First-principles data

CuCd2GaSe4 (I-42m, No. 121) by r²SCAN+rVV10 => mean on-site interatomic force constant (IFC) for Cu 56 N/m, mean on-site interatomic force constant (IFC) for Cd 95 N/m, mean on-site interatomic force constant (IFC) for Ga 145 N/m, mean on-site interatomic force constant (IFC) for Se 133 N/m
ReN2 (P4/mbm) by DFT (r2SCAN) => density 14.17 g/cm³, decomposition energy ΔEd (compound minus competing phases) 616 meV/atom, cohesion energy 5.14 eV atom⁻¹, total density of states (TDOS) at EF 0.21 per eV per atom
In0.6875Al0.3125Sb/In0.8125Al0.1875Sb on In0.875Ga0.125Sb(001) by HSE06 + SOC => Ec(In0.8125Al0.1875Sb) - Ec(In0.6875Al0.3125Sb) -0.125 eV, Ev(In0.6875Al0.3125Sb) - Ev(In0.8125Al0.1875Sb) -0.0190 eV, calculated bandgap of In0.6875Al0.3125Sb 0.539 eV, calculated bandgap of In0.8125Al0.1875Sb 0.396 eV
Nb2VSe4 (C2/m, No. 12) by DFT (r2SCAN) => elastic stiffness C44 59.2 GPa, elastic stiffness C55 55.4 GPa, elastic stiffness C66 47.3 GPa, elastic stiffness C15 -8.0 GPa, elastic stiffness C25 9.7 GPa, elastic stiffness C35 10.1 GPa